Within PBE, Cr4Al13Si4 (space group F-43m) is found to have a unit cell volume of 1296 Å³ and a number of atoms in the cell of 84.
Within PBEsol, NaNiV3O9 (space group Ama2) is found to have a unit cell volume (Z = 4) of 853.4 Å³.